compound  space group  case  functional  theoretical band gap [eV]
Y₂MnSe₄  Fd-3m  -  HSE06  2.09
KScI₄  C2/c  -  r²SCAN+rVV10  2.56
HfZr₂Fe₉  R-3m  -  r2SCAN  0.00
SrGa2As2  P63/mmc  -  HSE06  0.36
rhombohedral PbNb₂O₆  R3m  -  r2SCAN  3.12
Ag2CuAsS4  I-4  -  HSE12  2.07
gamma1-Cr₅Al₈  I-43m  -  HSE06  0.00
C₁₄H₈Cl₅O₃PS  P-1  -  HSE06  4.54
C₁₂H₁₈O₇  P-1  -  HSE06  5.52
La₂Zr₂O₇  C2/m  +3% biaxial strain in (001), no Poisson relaxation  HSE06  5.56
CaGa₂P₂  R-3m  -  r2SCAN  0.38
C₂₈H₂₄N₂O₄S₄  P-1  under an applied pressure of 2 GPa  HSEsol  1.46
GaCr₃O₆  I4₁/amd  -  HSE06  3.83
alpha-Sr₃(PO₄)₂  -  -  HSE06  7.40
Pb₂Sn₂MgS₅  R3m  under an applied pressure of 8 GPa  LDA  0.00
SrVO₃  P2₁/m  (010) surface, thickness t = 5.9 Å  HSE06  3.30